Q: What does HSE06 give for rhombohedral Ga₅NP₄ (R3m)?
A: The unit cell volume (hexagonal axes, 30 atoms) is 555.8 Å³.

Q: What does optB88-vdW give for rhombohedral MgGa₂O₄ (magnesium gallium oxide) (R3m)?
A: The unit cell volume (hexagonal axes) is 452.2 Å³, the number of formula units Z is 6 and the volume per atom is 10.77 Å³.

Task: estimate the r2SCAN result for hexagonal Ni₅Si₃ (nickel silicide) (P6₃/mcm).
Answer: unit cell volume 177.9 Å³, number of atoms in the cell 16 and volume per atom 11.12 Å³

Q: What does PBEsol give for cubic intermetallic HfRuNiAl (F4̄3m)?
A: The unit cell volume is 230.3 Å³ and the number of atoms in the cell is 16.

Q: What does PBEsol give for rhombohedral K₄ZnP₂ (potassium zinc phosphide) (R3̄m)?
A: The unit cell volume (hexagonal axes, Z = 3) is 701.0 Å³.

Q: What does GFN1-xTB (tight binding) give for zinc-blende Si₀.₅Sn₀.₅?
A: The unit cell volume is 219.7 Å³ and the number of atoms in the cell is 8.

Task: estimate the HSE06 result for monoclinic Ti₂ON₂ (C2/c).
Answer: unit cell volume 204.6 Å³, number of formula units Z 4 and volume per atom 10.23 Å³

Q: What does r2SCAN give for monoclinic LuScMn₃FeC₄ (C2)?
A: The unit cell volume (20 atoms) is 214.8 Å³.

Task: estimate the MACE-MPA-0 (machine-learned potential) result for tetragonal CsK₂AsO₄ (I4̄2m).
Answer: unit cell volume (Z = 2) 341.7 Å³

Task: estimate the r2SCAN result for chalcopyrite MgGeSb₂.
Answer: unit cell volume (Z = 4) 502.9 Å³

Q: What does SevenNet-l3i5 (machine-learned potential) give for cubic antiperovskite Mg₃NAs?
A: The unit cell volume (5 atoms) is 76.30 Å³.

Task: estimate the N12 result for trigonal In₃BP₃Sb (P3m1).
Answer: unit cell volume 187.6 Å³ and number of formula units Z 1